At the r²SCAN+U level, Li2VIO7 [P-1] shows a unit cell volume (Z = 2) of 261.6 Å³. According to optB88-vdW, SrSiF6 [Fm-3m] has a unit cell volume of 563.9 Å³ and a number of formula units Z of 4.